First-principles data

PtSSe on HfSSe by r2SCAN+rVV10 -> adhesion energy 14.6 meV Å⁻², interfacial distance 3.46 Å, interfacial dipole shift -0.0468 eV
gallium selenide/hafnium trisulfide vdW heterojunction by r2SCAN+rVV10 -> adhesion energy 14.7 meV Å⁻², interfacial distance 3.48 Å, interfacial dipole shift 0.00896 eV
zirconium triselenide/platinum ditelluride vdW heterojunction by r2SCAN+rVV10 (remark: unreliable, as it has next to no gap) -> adhesion energy 16.44 meV Å⁻², interfacial distance 3.607 Å, interfacial dipole shift 0.113 eV
BiBrTe/hafnium nitride bromide vdW heterojunction by r2SCAN+rVV10 -> adhesion energy 12.2 meV Å⁻², interfacial distance 3.68 Å, interfacial dipole shift 0.0627 eV
Mo$_{x}$W$_{1-x}$Te$_{2}$ (x = 0.5)/MoSTe vdW heterojunction by r2SCAN+rVV10 -> adhesion energy 17.48 meV Å⁻², interfacial distance 3.945 Å, interfacial dipole shift 0.042 eV
In2Se3-up/MgPSe$_{3}$ vdW heterojunction by r2SCAN+rVV10 -> adhesion energy 12.2 meV Å⁻², interfacial distance 3.56 Å, interfacial dipole shift 0.0902 eV
WTeS/WSTe vdW heterojunction by r2SCAN+rVV10 (remark: unreliable, as it has next to no gap) -> adhesion energy 18.5 meV Å⁻², interfacial distance 3.64 Å
copper tungsten sulfide/bismuth selenide vdW heterojunction by r2SCAN+rVV10 -> adhesion energy 12.38 meV Å⁻², interfacial distance 3.22 Å
germanium monohydride/hafnium disulfide vdW heterojunction by r2SCAN+rVV10 (remark: unreliable, as it has next to no gap) -> adhesion energy 8.93 meV Å⁻², interfacial distance 2.576 Å, interfacial dipole shift -0.091 eV
GaGeTe on phosphorene by r2SCAN+rVV10 -> adhesion energy 16.0 meV Å⁻², interfacial distance 3.66 Å, interfacial dipole shift -0.147 eV
Mo0.5W0.5Se2 on PtTe2 by r2SCAN+rVV10 -> adhesion energy 15.8 meV Å⁻², interfacial distance 3.65 Å, interfacial dipole shift -0.0170 eV